First-principles data

We ran rSCAN on body-centered cubic tin and found that its volume of the unit cell (2 atoms) is 53.65 Å³.

When löllingite-type ruthenium diarsenide is calculated with LDA, the conventional cell volume (6 atoms) is 97.44 Å³.

We ran MACE-MPA-0+D3(BJ) (machine-learned potential) on Ba4Tl3InBiAs3 (No. 8) and found that its cell volume V (Z = 2) is 828.6 Å³.

When La2TaNbO8 (No. 2) is calculated with MACE-MPA-0 (machine-learned potential), the unit cell volume is 338.4 Å³ and the number of formula units Z is 2.

When Au2VBr6 (No. 15) is calculated with r2SCAN+U+rVV10, the volume of the unit cell is 1018 Å³, the number of formula units Z is 4 and the volume per atom is 28.28 Å³.

We ran r2SCAN+D3(BJ) on LaFCl2 (No. 160) and found that its cell volume V (hexagonal axes) is 285.4 Å³, its number of atoms in the cell is 12 and its volume per atom is 23.78 Å³.

When Mg3Au4 (No. 139) is calculated with r2SCAN, the unit cell volume is 245.0 Å³ and the number of atoms in the cell is 14.

When NiIr3Be2 (No. 63) is calculated with r2SCAN, the cell volume V (24 atoms) is 274.8 Å³.

We ran r2SCAN on Ca4MgRh (No. 15) and found that its unit-cell volume (24 atoms) is 754.1 Å³.

We ran MEAM (force field) on Co7Pd3 (No. 156) and found that its cell volume V (10 atoms) is 123.5 Å³.

We ran r2SCAN+rVV10 on Mg3W2Cl12 (No. 162) and found that its cell volume is 381.8 Å³ and its number of atoms in the cell is 17.

When Al4Sn (No. 87) is calculated with LDA, the unit cell volume is 182.3 Å³, the number of atoms in the cell is 10 and the volume per atom is 18.23 Å³.